W3Ru3Al2Si (P-6)
functional: PBE
unit-cell volume: 133.7 Å³
number of formula units Z: 1

RaSnCl6 (R-3)
functional: r2SCAN+SOC
volume of the conventional unit cell (hexagonal axes, Z = 3): 657.0 Å³

AuKICl (R3m, no. 160)
functional: SevenNet-0 (machine-learned potential)
volume of the unit cell (hexagonal axes, 12 atoms): 552.3 Å³

ZnSrO$_{2}$ (R-3m, no. 166)
functional: vdW-DF
unit cell volume (hexagonal axes): 239.1 Å³
number of formula units Z: 3

Cd3BeSe4 (R3m)
functional: HSE06
unit-cell volume (hexagonal axes): 622.1 Å³
number of atoms in the cell: 24

YCBr (C2/m, no. 12)
functional: vdW-DF-cx
unit cell volume (12 atoms): 254.4 Å³

WMoTe4 (P-6m2)
functional: rev-vdW-DF2
volume of the conventional unit cell (6 atoms): 152.4 Å³

ZnSr$_{2}$N$_{2}$O$_{8}$ (C2/m, no. 12)
functional: HSE06
unit cell volume (Z = 2): 341.8 Å³

LaK$_{3}$F$_{6}$ (Ia-3, no. 206)
functional: r2SCAN+rVV10
conventional cell volume (80 atoms): 1670 Å³

CuTeSeCl (P2$_{1}$/c, no. 14)
functional: r2SCAN+D3(BJ)
volume of the unit cell (Z = 4): 399.6 Å³

ordered NaBr$_{0.25}$Cl$_{0.75}$ (Amm2, no. 38)
functional: r2SCAN
unit-cell volume: 510.2 Å³
number of atoms in the cell: 16

Al$_{2}$Ru$_{6}$Nb$_{3}$Ti (P-3m1, no. 164)
functional: PBEsol
cell volume: 173.9 Å³
number of formula units Z: 1

W3MoSe4Te4 (P3m1)
functional: rev-vdW-DF2
unit cell volume: 275.1 Å³
number of formula units Z: 1
volume per atom: 22.92 Å³

ZrSrF$_{6}$ (Cmme, no. 67)
functional: MS1
volume of the unit cell (Z = 4): 450.2 Å³

W$_{6}$VMnSe$_{16}$ (Amm2, no. 38)
functional: r2SCAN+rVV10
unit cell volume (Z = 2): 986.4 Å³

Zn$_{4}$Ag$_{7}$Mg (P-1, no. 2)
functional: r2SCAN
volume of the conventional unit cell (Z = 1): 195.0 Å³
volume per atom: 16.25 Å³

NiNa$_{4}$O$_{4}$ (P4$_{2}$/nmc, no. 137)
functional: r2SCAN
conventional cell volume (18 atoms): 275.6 Å³
volume per atom: 15.31 Å³

NbTaSi$_{2}$ (R-3m, no. 166)
functional: PBE
conventional cell volume (hexagonal axes): 204.7 Å³
number of formula units Z: 3
volume per atom: 17.06 Å³

PtZrSSe$_{3}$ (Pm, no. 6)
functional: rVV10
cell volume: 138.7 Å³
number of atoms in the cell: 6
volume per atom: 23.11 Å³

CuCo$_{3}$ (P-6m2, no. 187)
functional: PBEsol
cell volume V: 42.37 Å³
number of atoms in the cell: 4

Al$_{2}$In$_{6}$Sb$_{5}$PAs$_{2}$ (Imm2, no. 44)
functional: r2SCAN
unit-cell volume: 982.8 Å³
number of formula units Z: 2
volume per atom: 30.71 Å³

HgCaF$_{4}$ (P4/mmm, no. 123)
functional: HSE06
cell volume (6 atoms): 84.70 Å³
volume per atom: 14.12 Å³

CsInSiS4 (I222)
functional: r2SCAN+rVV10
unit cell volume: 434.0 Å³
number of atoms in the cell: 14

TaSb$_{3}$O$_{7}$ (P2$_{1}$, no. 4)
functional: r2SCAN
unit cell volume: 350.2 Å³
number of formula units Z: 2
volume per atom: 15.92 Å³

Mo$_{2}$WZrS$_{8}$ (P-6m2, no. 187)
functional: r2SCAN+D3(BJ)
volume of the conventional unit cell: 226.7 Å³
number of atoms in the cell: 12
volume per atom: 18.89 Å³

ullmannite-type IrSbSe
functional: r2SCAN
unit cell volume: 241.8 Å³
number of atoms in the cell: 12
volume per atom: 20.15 Å³

UFe2P2 (P4/nmm, no. 129)
functional: PBEsol
unit cell volume (Z = 2): 131.5 Å³

TiYO$_{3}$ (R-3c, no. 167)
functional: PBEsol
unit cell volume (hexagonal axes, Z = 6): 340.0 Å³

CaZrN2 (R-3m)
functional: r2SCAN
unit cell volume (hexagonal axes): 159.2 Å³
number of formula units Z: 3

PdCo$_{2}$VSi$_{2}$ (P2$_{1}$/m, no. 11)
functional: PBEsol
conventional cell volume (Z = 2): 143.4 Å³

Cr$_{2}$Se$_{2}$Br (Pnma, no. 62)
functional: r2SCAN
unit-cell volume (Z = 4): 445.2 Å³
volume per atom: 22.26 Å³

Ba2CdBi2 (Cmc21)
functional: r2SCAN+SOC
cell volume V: 806.7 Å³
number of atoms in the cell: 20